Within r2SCAN+U, SrCoF5 in C2/c is found to have an isochoric molar heat capacity at 50 K of 37.1 J/(mol K), an isochoric molar heat capacity at 100 K of 81.2 J/(mol K), an isochoric molar heat capacity at 200 K of 130.2 J/(mol K), an isochoric molar heat capacity at 298 K of 149.8 J/(mol K), an isochoric molar heat capacity at 600 K of 167.3 J/(mol K) and an isochoric molar heat capacity at 1000 K of 172.2 J/(mol K). Ba3Sr8Ca3 in C2/m was studied in r2SCAN, where its E above hull equals 60 meV/atom, its cohesive energy (E<sub>coh</sub>) equals 1.86 eV per atom, its N(E<sub>F</sub>) equals 0.87 per eV per atom, its bare linear specific-heat coefficient γ<sub>b</sub> equals 28.7 mJ/(mol K²) and its mass per unit volume equals 2.59 g/cm^3. VRhSn in F-43m, #216 was studied in PBEsol, where its softest optical mode frequency at q = 0 (negative if unstable) equals 200.0 cm-1, its mean coefficient of linear thermal expansion at T = 300 K equals 7.218 ppm/K, its Grüneisen parameter at 300 K equals 1.652, its constant-pressure heat capacity at 300 K equals 70.44 J/(mol K) and its entropy (298.15 K) equals 93.93 J/(mol K). Within PBEsol+DMFT, SrTiGe in P4/nmm, #129 is found to have a γ of 12.750 mJ/(mol K²). Within PBEsol+DMFT at 600 K with a fixed double counting, La<sub>12</sub>Fe<sub>6</sub>Sn in Im-3, #204 (double counting: fixed, bands: pbesol, kelvin: 600) is found to have a share of the density of states projected onto magnetic ions at the poorer gap edge in dynamical mean-field theory (0 if there is no gap or a wide band sets it) of 0.00 % and an electronic heat capacity coefficient by DMFT of 152 mJ/(mol K²). LaMg<sub>2</sub>TaN<sub>4</sub> in Pmn2<sub>1</sub>, #31 was studied in r2SCAN, where its isochoric molar heat capacity at 50 K equals 24.8 J/(mol K), its isochoric molar heat capacity at 100 K equals 60.8 J/(mol K), its isochoric molar heat capacity at 200 K equals 118.4 J/(mol K), its isochoric molar heat capacity at 298 K equals 150.4 J/(mol K), its isochoric molar heat capacity at 600 K equals 184.0 J/(mol K) and its isochoric molar heat capacity at 1000 K equals 193.6 J/(mol K). Within r2SCAN, triclinic gadolinium pyrosilicate (Gd2Si2O7) is found to have an isochoric molar heat capacity at 50 K of 32 J/(mol K), an isochoric molar heat capacity at 100 K of 80 J/(mol K), an isochoric molar heat capacity at 200 K of 148 J/(mol K), an isochoric molar heat capacity at 298 K of 189 J/(mol K), an isochoric molar heat capacity at 600 K of 243 J/(mol K) and an isochoric molar heat capacity at 1000 K of 262 J/(mol K). Mo3S4Se2 in Cm was studied in PBEsol+DMFT, where its γ equals 5.985 mJ/(mol K²). Within r2SCAN+rVV10, amorphous 53SiO<sub>2</sub>·31MgO·16SrO (remark: a learned potential made the glass) is found to have a S<sub>vib</sub>(300 K) of 1.97 k_B per atom and a ZPE of 89.0 meV/atom. Co<sub>2</sub>Al<sub>2</sub>Si in P-3m1, #164 (+2% uniaxial strain along [0001]) was studied in PBEsol+DMFT, where its γ equals 8.675 mJ/(mol K²). Within PBEsol+DMFT, TaWNb<sub>2</sub>P<sub>4</sub> in Fmm2, #42 (on the lattice of TaWMo2P4) is found to have a γ of 6.392 mJ/(mol K²). Within r2SCAN, CaMg<sub>5</sub>Sb<sub>4</sub> in P-3m1, #164 is found to have a softest optical mode frequency at q = 0 (negative if unstable) of 44.41 cm-1, a mean coefficient of linear thermal expansion at T = 300 K of 16.68 ppm/K, a Grüneisen parameter at 300 K of 1.564, a constant-pressure heat capacity at 300 K of 241.6 J/(mol K) and an entropy (298.15 K) of 367.4 J/(mol K). Ba3PtAs4 in Immm was studied in r2SCAN+rVV10, where its E above hull equals 69 meV/atom, its cohesive energy (E<sub>coh</sub>) equals 4.22 eV per atom, its N(E<sub>F</sub>) equals 0.23 per eV per atom, its bare linear specific-heat coefficient γ<sub>b</sub> equals 4.32 mJ/(mol K²), its mass per unit volume equals 6.30 g/cm^3 and its heat of formation with spin-orbit effects included equals -1.085 eV per atom. Within r2SCAN, Ti3Cu4 in I4/mmm is found to have an E above hull of 0.0 meV/atom, a cohesive energy (E<sub>coh</sub>) of 4.37 eV per atom, a N(E<sub>F</sub>) of 0.35 per eV per atom, a bare linear specific-heat coefficient γ<sub>b</sub> of 5.81 mJ/(mol K²) and a mass per unit volume of 6.89 g/cm^3. Ca2SeS in P4/mmm was studied in r2SCAN, where its isochoric molar heat capacity at 50 K equals 22.8 J/(mol K), its isochoric molar heat capacity at 100 K equals 60.8 J/(mol K), its isochoric molar heat capacity at 200 K equals 87.2 J/(mol K), its isochoric molar heat capacity at 298 K equals 93.6 J/(mol K), its isochoric molar heat capacity at 600 K equals 98.4 J/(mol K) and its isochoric molar heat capacity at 1000 K equals 99.2 J/(mol K). Within PBEsol+DMFT, HfMo<sub>3</sub>C<sub>2</sub>N<sub>2</sub> in C2/m, #12 is found to have a γ of 4.648 mJ/(mol K²). Within r2SCAN+rVV10, IST (In3SbTe2) in P-3m1, #164 is found to have an E above hull of 53 meV/atom, a cohesive energy (E<sub>coh</sub>) of 2.93 eV per atom, a N(E<sub>F</sub>) of 0.25 per eV per atom, a bare linear specific-heat coefficient γ<sub>b</sub> of 3.54 mJ/(mol K²), a mass per unit volume of 6.93 g/cm^3 and a heat of formation with spin-orbit effects included of -0.303 eV per atom. Within r2SCAN, quasi-harmonic to first order, at constant pressure, with the electrons' part, if any, ScRh(BO<sub>3</sub>)<sub>2</sub> in R-3, #148 is found to have a C<sub>p</sub>(300 K) from r2SCAN of 153 J/(mol K). Experimentally, V3Rh (Pm-3n) has a Sommerfeld coefficient of 10.04 mJ/(mol K²). Within r2SCAN, V<sub>3</sub>Rh in Pm-3n, #223 is found to have an E above hull of 0.0 meV/atom, a cohesive energy (E<sub>coh</sub>) of 5.23 eV per atom, a N(E<sub>F</sub>) of 0.50 per eV per atom, a bare linear specific-heat coefficient γ<sub>b</sub> of 4.72 mJ/(mol K²) and a mass per unit volume of 7.94 g/cm^3. Within r2SCAN, Ca<sub>8</sub>Rh<sub>3</sub>Ag<sub>2</sub> in Cmmm, #65 is found to have an E above hull of 80 meV/atom, a cohesive energy (E<sub>coh</sub>) of 3.24 eV per atom, a N(E<sub>F</sub>) of 0.35 per eV per atom, a bare linear specific-heat coefficient γ<sub>b</sub> of 10.8 mJ/(mol K²) and a mass per unit volume of 3.97 g/cm^3. Hf<sub>2</sub>Co<sub>3</sub>Cu<sub>4</sub> in Fmmm, #69 was studied in r2SCAN, where its E above hull equals 0.0 meV/atom, its cohesive energy (E<sub>coh</sub>) equals 4.95 eV per atom, its N(E<sub>F</sub>) equals 0.53 per eV per atom, its bare linear specific-heat coefficient γ<sub>b</sub> equals 11.34 mJ/(mol K²), its mass per unit volume equals 11.02 g/cm^3 and its heat of formation with spin-orbit effects included equals -0.230 eV per atom. Within r2SCAN, Cr<sub>3</sub>B<sub>2</sub> in P4/mbm, #127 is found to have an isochoric molar heat capacity at 50 K of 4.0 J/(mol K), an isochoric molar heat capacity at 100 K of 27.0 J/(mol K), an isochoric molar heat capacity at 200 K of 68.0 J/(mol K), an isochoric molar heat capacity at 298 K of 90.5 J/(mol K), an isochoric molar heat capacity at 600 K of 114.0 J/(mol K) and an isochoric molar heat capacity at 1000 K of 120.5 J/(mol K). As measured, MnCO3 (R-3c) has a heat capacity of 19.48 cal/(mol K) (298 K, natural). Within r2SCAN+U, rhodochrosite (MnCO3) in R-3c is found to have an isochoric molar heat capacity at 50 K of 11.5 J/(mol K), an isochoric molar heat capacity at 100 K of 36.5 J/(mol K), an isochoric molar heat capacity at 200 K of 64.0 J/(mol K), an isochoric molar heat capacity at 298 K of 79.0 J/(mol K), an isochoric molar heat capacity at 600 K of 103.5 J/(mol K) and an isochoric molar heat capacity at 1000 K of 115.0 J/(mol K). Within PBEsol+DMFT, ScNiNS in P4/mmm is found to have a γ of 4.728 mJ/(mol K²). ZnInF<sub>6</sub> in R-3, #148 was studied in r2SCAN, where its isochoric molar heat capacity at 50 K equals 38.4 J/(mol K), its isochoric molar heat capacity at 100 K equals 92.0 J/(mol K), its isochoric molar heat capacity at 200 K equals 149.6 J/(mol K), its isochoric molar heat capacity at 298 K equals 172.8 J/(mol K), its isochoric molar heat capacity at 600 K equals 192.0 J/(mol K) and its isochoric molar heat capacity at 1000 K equals 196.8 J/(mol K). Within r2SCAN, Pd<sub>3</sub>HgH in Pm-3m, #221 is found to have an E above hull of 0.0 meV/atom, a cohesive energy (E<sub>coh</sub>) of 3.22 eV per atom, a N(E<sub>F</sub>) of 0.61 per eV per atom, a bare linear specific-heat coefficient γ<sub>b</sub> of 7.25 mJ/(mol K²), a mass per unit volume of 12.95 g/cm^3 and a heat of formation with spin-orbit effects included of -0.210 eV per atom. TiRhZn in P-3m1, #164 was studied in r2SCAN, where its E above hull equals 26 meV/atom, its cohesive energy (E<sub>coh</sub>) equals 4.51 eV per atom, its N(E<sub>F</sub>) equals 0.46 per eV per atom, its bare linear specific-heat coefficient γ<sub>b</sub> equals 3.27 mJ/(mol K²) and its mass per unit volume equals 8.30 g/cm^3. Within PBEsol+DMFT, CoNi<sub>2</sub>Te<sub>2</sub> in Ibam, #72 is found to have a γ of 8.795 mJ/(mol K²). NbMnNi in Imma, #74 was studied in r2SCAN, where its E above hull equals 52 meV/atom, its cohesive energy (E<sub>coh</sub>) equals 4.91 eV per atom, its N(E<sub>F</sub>) equals 1.17 per eV per atom, its bare linear specific-heat coefficient γ<sub>b</sub> equals 8.31 mJ/(mol K²) and its mass per unit volume equals 8.36 g/cm^3. Within PBEsol+DMFT, IrCo<sub>2</sub>NiGa<sub>4</sub> in R-3m, #166 is found to have a γ of 38.440 mJ/(mol K²). MgPd<sub>6</sub>Al in P4/mmm, #123 was studied in r2SCAN, where its E above hull equals 29 meV/atom, its cohesive energy (E<sub>coh</sub>) equals 4.27 eV per atom, its N(E<sub>F</sub>) equals 0.81 per eV per atom, its bare linear specific-heat coefficient γ<sub>b</sub> equals 15.28 mJ/(mol K²) and its mass per unit volume equals 9.65 g/cm^3. La<sub>8</sub>Ge<sub>5</sub>S in I-4, #82 (element: S) was studied in r2SCAN, harmonic, at constant volume, where its C<sub>V</sub>(298 K) from r2SCAN harmonic phonons equals 340 J/(mol K).